Simulation summary

## RbHoSe2(0001) [R-3m] deposited on NaInSe2(01-12) [R-3m], coincidence cell 2
r2SCAN+rVV10 with HSE06 band edges results
remark: 4f levels left out
VBM of RbHoSe2 relative to NaInSe2: 1.77 eV
CBM of RbHoSe2 relative to NaInSe2: 2.56 eV

## ScAlCO(11-20) [R-3m] deposited on CsICl2(10-11) [R-3m]
r2SCAN+rVV10 with HSE06 band edges results
VBM of ScAlCO relative to CsICl2: 2.51 eV
CBM of ScAlCO relative to CsICl2: 0.48 eV

## BaCu2O2(001) [I41/amd] deposited on Si(110) [Fd-3m], coincidence cell 3
r2SCAN+rVV10 with HSE06 band edges results
VBM of BaCu2O2 relative to Si: -1.53 eV
CBM of BaCu2O2 relative to Si: -0.0663 eV

## CaMg2Sb2(0001) [P-3m1] deposited on GaF3(01-12) [R-3c], coincidence cell 2
r2SCAN+rVV10 with HSE06 band edges results
VBM of CaMg2Sb2 relative to GaF3: 7.01 eV
CBM of CaMg2Sb2 relative to GaF3: 0.427 eV

## LaOCl(001) [P4/nmm] deposited on MgGeP2(001) [I-42d]
r2SCAN+rVV10 with HSE06 band edges results
VBM of LaOCl relative to MgGeP2: -2.75 eV
CBM of LaOCl relative to MgGeP2: 0.767 eV

## P-3m1 HfS2(0001) on 6H SiC(0001)B
r2SCAN+rVV10 with HSE06 band edges results
VBM of HfS2 relative to SiC: -0.69 eV
CBM of HfS2 relative to SiC: -1.76 eV

## FeAs2(010) [Pnnm] deposited on ZrO2(100) [P42/nmc]
r2SCAN+rVV10 with HSE06 band edges results
VBM of FeAs2 relative to ZrO2: 3.26 eV
CBM of FeAs2 relative to ZrO2: -1.11 eV

## ZnS(110) [F-43m] deposited on Ga2AsP(112) [P-4m2] [zincblende (110)], coincidence cell 2
r2SCAN+rVV10 results
remark: not checked against measurements
VBM of ZnS relative to Ga2AsP: -1.15 eV
CBM of ZnS relative to Ga2AsP: 0.17 eV

## Bi2S3(100) [Pnma] deposited on Si3N4(10-10) [P31c]
r2SCAN+rVV10 with HSE06 band edges results
VBM of Bi2S3 relative to Si3N4: 0.06 eV

## MoS2(0001) [P63/mmc] deposited on AlInAs2(112) [P-4m2] [zincblende (110)]
r2SCAN+rVV10 with HSE06 band edges results
VBM of MoS2 relative to AlInAs2: -0.288 eV
CBM of MoS2 relative to AlInAs2: -0.240 eV

## GaSb(110) [F-43m] deposited on SiO2(01-11) [P3221]
r2SCAN+rVV10 with HSE06 band edges results
VBM of GaSb relative to SiO2: 4.25 eV
CBM of GaSb relative to SiO2: -3.00 eV

## ZnGeAs2(110) [I-42d] deposited on BeTe(110) [F-43m]
r2SCAN+rVV10 with HSE06 band edges results
remark: not checked against measurements
VBM of ZnGeAs2 relative to BeTe: 0.43 eV
CBM of ZnGeAs2 relative to BeTe: -0.94 eV

## P212121 GeF2(101) on P63/mmc MoTe2(0001)
r2SCAN+rVV10 with HSE06 band edges results
VBM of GeF2 relative to MoTe2: -1.94 eV
CBM of GeF2 relative to MoTe2: 1.99 eV

## BaCu4S3(011) [Cmcm] deposited on BaTiO3(210) [P4mm]
r2SCAN+rVV10 with HSE06 band edges results
VBM of BaCu4S3 relative to BaTiO3: 2.63 eV
CBM of BaCu4S3 relative to BaTiO3: 0.21 eV

## ZnS(110) [F-43m] deposited on NaBr(100) [Fm-3m]
r2SCAN+rVV10 with HSE06 band edges results
VBM of ZnS relative to NaBr: 0.556 eV
CBM of ZnS relative to NaBr: -1.38 eV

## HgCdTe2(100) [P-4m2] [zincblende (110)] deposited on SrN2O6(110) [Pa-3]
r2SCAN+rVV10 with HSE06 band edges results
VBM of HgCdTe2 relative to SrN2O6: 4.04 eV
CBM of HgCdTe2 relative to SrN2O6: -1.31 eV

## K2O(110) [Fm-3m] deposited on BaHBr(001) [P4/nmm]
r2SCAN+rVV10 with HSE06 band edges results
VBM of K2O relative to BaHBr: 1.37 eV
CBM of K2O relative to BaHBr: 0.501 eV

## AgYTe2(100) [P-421m] deposited on MgGeN2(100) [Pna21]
r2SCAN+rVV10 with HSE06 band edges results
VBM of AgYTe2 relative to MgGeN2: 1.53 eV
CBM of AgYTe2 relative to MgGeN2: -1.20 eV

## 4H SiC(10-10) deposited on MgO(100) [Fm-3m]
r2SCAN+rVV10 with HSE06 band edges results
VBM of SiC relative to MgO: 1.63 eV
CBM of SiC relative to MgO: -1.92 eV

## KCl(100) [Fm-3m] deposited on Cu2CdGeTe4(001) [I-42m]
r2SCAN+rVV10 with HSE06 band edges results
VBM of KCl relative to Cu2CdGeTe4: -3.29 eV
CBM of KCl relative to Cu2CdGeTe4: 2.78 eV

## AlP(110) [F-43m] deposited on Lu2WO6(100) [P2/c], coincidence cell 2
r2SCAN+rVV10 with HSE06 band edges results
VBM of AlP relative to Lu2WO6: 3.21 eV
CBM of AlP relative to Lu2WO6: 0.735 eV

## Fm-3m SrS(100) on F-43m GaAs(110)
r2SCAN+rVV10 with HSE06 band edges results
VBM of SrS relative to GaAs: -1.27 eV
CBM of SrS relative to GaAs: 0.840 eV

## P63/mmc MoTe2(0001) on F-43m BeS(110), fit 3
r2SCAN+rVV10 with HSE06 band edges results
VBM of MoTe2 relative to BeS: 2.20 eV
CBM of MoTe2 relative to BeS: -0.674 eV

## MgO2H2(0001) [P-3m1] deposited on TiS2(0001) [P-3m1]
r2SCAN+rVV10 with HSE06 band edges results
VBM of MgO2H2 relative to TiS2: -0.77 eV
CBM of MgO2H2 relative to TiS2: 5.16 eV